Computed values

gurimite (V2Ba3O8) by revTPSS -> ΔEf -2.89 eV atom⁻¹
monoclinic Mn5O8 [C2/m] by DFT (r2SCAN) -> ΔEf -2.07 eV atom⁻¹
CoRh2Se2S2 [Imma] by r2SCAN+rVV10 (remark: doubtful: it includes the strain energy of another functional's geometry) -> ΔEf -0.49 eV atom⁻¹
La4Se2Cl3 [P-3m1] by r2SCAN+rVV10 -> ΔEf -2.27 eV atom⁻¹
orthorhombic Mo3B4 [Immm] by hybrid DFT (HSE06) -> ΔEf -0.45 eV atom⁻¹
SrGe4O9 [P321] by DFT (r2SCAN) -> ΔEf -2.06 eV atom⁻¹
monoclinic Pt3Ta [P21/m] by PET-OMat (a learned potential that was trained on PBE), at its own relaxed structure and not DFT's -> ΔEf -0.73 eV atom⁻¹
orthorhombic ZnAg2SiS2Se2 [Fmm2] by DFT (PBEsol) -> ΔEf -0.40 eV atom⁻¹